Calculated properties

When Au2Ag7PdSn2 [Cm] is calculated with HSE (remark: doubtful), the energy of mixing ΔE_mix (reference states: AuAg4Sn and AuPd4Sn, both in space group Amm2) is -21.74 meV per atom.